First-principles data

r²SCAN+rVV10 run on ZrNa2Te2Se in C2/m finished: electric field gradient (EFG) Vzz at selenium nuclei = 1.88 ×10²¹ V/m², EFG asymmetry parameter η at the Se site = 0.90
r2SCAN meta-GGA run on AlMg3Sr4 in P4/mmm finished: K0 = 23 GPa
r²SCAN+rVV10 shifted to the HSE06 gap run on GaInZnTe3S in P1 finished: long-wavelength limit of the optical refractive index n∞ = 2.82, ε∞ = 7.94, n(589 nm) = 3.29, Δn (long-wavelength limit) = 0.089, birefringence at 589 nm = 0.322, direct-transition absorption onset at α = 1 × 10⁴ cm⁻¹ = 2.03 eV
r2SCAN meta-GGA run on Hf3Ti3CuTe2 in P-62m finished: mass density = 9.488 g cm⁻³, average distance from each atom to its closest neighbor = 2.747 Å, cell parameter a = 7.429 Å, unit-cell edge length c = 3.654 Å, average distance from Hf to its 11 nearest neighbors = 3.008 Å, average distance from Ti to its 11 nearest neighbors = 3.073 Å
r²SCAN + spin-orbit coupling run on Rb6H4Se in Cmcm finished: bandgap (r2SCAN, SOC included) = 2.58 eV
r2SCAN meta-GGA run on Sc5Al4 in P63/mcm finished: avg. Bader vol. (Sc) = 13.2 Å^3, avg. Bader vol. (Al) = 29.4 Å^3
r2SCAN meta-GGA run on NiThPH in P4/nmm finished: 3p orbital population per P atom (occupied states) = 3.7, centroid of the occupied P 3p PDOS (EF = 0) = -4.50 eV, 1s orbital population per H atom (occupied states) = 1.1, centroid of the occupied H 1s PDOS (EF = 0) = -5.40 eV
HSE06 hybrid DFT run on SrSnSe2 in Pmc21 finished: theoretical energy gap = 0.67 eV
r2SCAN meta-GGA run on Cu2CdSiSe4 in I-42m finished: Kurtz–Perry effective second-harmonic generation coefficient dKP = 33.2 pm/V, largest second-harmonic generation d coefficient for all-parallel polarisations = 45.4 pm/V, Miller's rule coefficient Δ = 0.079 pm/V
r2SCAN meta-GGA run on Cu8Pd in I4/mmm finished: K0 = 167 GPa
r²SCAN+rVV10 run on RuPr3Cl3 in Pnma (remark: 4f levels left out) finished: theoretical energy gap = 0.00 eV
r2SCAN meta-GGA run on RhSbSe in P213, T = 600 K finished: third- to second-order force ratio F3/F2 in percent at classical thermal displacements = 19, percentage contribution of four-phonon processes to the scattering of heat-carrying phonons = 7, coherences' conductivity κC as a percentage of total lattice thermal conductivity = 2
r2SCAN meta-GGA run on Ru16MgBa7O48 in P31m finished: shear modulus μ = 34 GPa, Young's modulus E = 91 GPa
r²SCAN+rVV10 run on MoWSn2Ti2O14 in P-1 finished: total magnetic moment per atom = 0.00 Bohr magnetons per atom
r²SCAN+rVV10 run on PbSn3Te4 in Cmmm finished: energy above the convex hull = 5 meV/atom, atomisation energy per atom = 3.27 eV/atom, mass density = 6.88 g cm⁻³, formation energy per atom including spin-orbit coupling = -0.300 eV/atom
r²SCAN+rVV10 run on TaAlS4 in P2/m finished: heat of formation = -1.10 eV/atom